Simulation summary

DFT-HSE06 gives rhombohedral Al7PAs4Sb2 (R3m) a cell volume (hexagonal axes, Z = 3) of 1021 Å³ and a volume per atom of 24.30 Å³.